Task: estimate the DFT (r2SCAN) result for YSc2PtAu2In3 (Amm2).
Answer: main component Vzz of the EFG tensor at Y -1.75 ×10²¹ V/m², EFG asymmetry (Y) 0.97, main component Vzz of the EFG tensor at Sc -0.89 ×10²¹ V/m², EFG asymmetry (Sc) 0.28, Sc quadrupolar coupling magnitude 4.76 MHz and highest NQR transition frequency for Sc 1.01 MHz

Task: estimate the r²SCAN with HSE06 band edges result for a F-on-O substitution (F_O) in GaLiSi2O6 (C2/c, monoclinic) (site 8f at 0.13 0.26 0.67) (remark: The perfect crystal gains by a distortion that a defect or a carrier set off in another calculation, so it is probably unstable at 0 K, and these numbers are for the undistorted form).
Answer: spectral width of the emission at room temperature (h⁺ capture, initial q = 0) 0.91 eV

Task: estimate the DFT (r2SCAN) result for Ir3Rh3Np2 (Pmmm, orthorhombic).
Answer: PDOS(EF) of neptunium 6d orbitals per eV per atom of Np 0.32, PDOS(EF) of neptunium 5f orbitals per eV per atom of Np 1.15, PDOS(EF) of rhodium 4d orbitals per eV per atom of Rh 0.61 and PDOS(EF) of iridium 5d orbitals per eV per atom of Ir 0.61

Q: What does DFT (r2SCAN) give for Ni2RhMgC (P4/mmm, tetragonal) (on the lattice of MgCoNi2C)?
A: The DOS near EF (about ±0.2 eV) is 0.377 states/eV per atom, the maximum local spin moment is 0.000 μB, the unscreened plasma energy averaged over polarisation directions is 3.910 eV, the ωp (basal plane) is 3.517 eV, the Drude plasma energy ħω_p along the c axis is 4.597 eV and the direction-averaged ρλ is 14.65 10⁻¹⁶ Ω m².

Q: What does PBEsol+DMFT give for MoGeO2 (C2/m, monoclinic) (-3% biaxial strain in the (010) plane)?
A: The computed VBM–CBM gap is 0.00 eV.

Q: What does DFT (r2SCAN) give for GaMg2CuS4 (I-42m, tetragonal)?
A: The computed smallest direct band-gap energy Eg,dir is 2.06 eV.

Task: estimate the SevenNet-0 (machine-learned potential) result for a neutral missing P atom (v_P) in Ni6SrP2 (P4/mmm, tetragonal) (36-atom cell, from the pure elements).
Answer: formation energy E_f 2.58 eV

Q: What does DFT (r2SCAN) give for a Br-on-Cl substitution (Br_Cl) in Sr2HFCl2 (P-4m2, tetragonal) (1 in 16)?
A: The substitution energy is 0.54 eV.

Task: estimate the r²SCAN+rVV10 result for amorphous In91W9 oxide (remark: a learned potential made the glass).
Answer: average BEC of In 3.34 e, average BEC of O -2.19 e and average BEC of W 5.94 e

Task: estimate the DFT (r2SCAN) result for In2Y13 (P-1, triclinic).
Answer: DOS at EF 0.81 per eV per atom

Task: estimate the r²SCAN with HSE06 band edges result for Si(111) with a VPd2 overlayer (remark: this method failed its lab check).
Answer: Schottky barrier Φn 0.72 eV and Schottky barrier Φp 0.40 eV

Task: estimate the r²SCAN+rVV10 result for K3Rb2S3 (I4/m, tetragonal).
Answer: energy separation between the two highest valence bands 0.00 eV

Task: estimate the hybrid DFT (HSE06) result for Mg2AgAlSe4 (I-42m) (+2.4% biaxial strain in the (001) plane, other dimensions held).
Answer: computed Eg^dir 2.735 eV, strain energy 9.831 meV per atom and direction-averaged in-plane stress σip (positive for tension) 2.458 GPa

Task: estimate the hybrid DFT (HSE06) result for a N-on-Se substitution (N_Se) in ZnTmCsSe3 (Cmcm, orthorhombic) (site 4c at 0 0.95 0.25) (remark: further charges may be stable; 4f levels left out).
Answer: (0/1-) level relative to the valence band maximum 0.30 eV and (0/1-) level's depth below the conduction band minimum 2.76 eV

Task: estimate the r²SCAN+U result for In3NiO6 (P-1, triclinic) (remark: the magnetic order is undecided).
Answer: total magnetic moment per atom 0.10 μB per atom

Task: estimate the r²SCAN + SOC result for holes in ZrSrGeO5 (C2/c, monoclinic).
Answer: absolute Seebeck coefficient S(T = 600 K) at doping level N = 1e+18 cm⁻³ 741 uV/K, absolute Seebeck coefficient S(T = 600 K) at doping level N = 1e+19 cm⁻³ 542 uV/K, absolute Seebeck coefficient S(T = 600 K) at doping level N = 1e+20 cm⁻³ 343 uV/K and absolute Seebeck coefficient S(T = 600 K) at doping level N = 1e+21 cm⁻³ 140 uV/K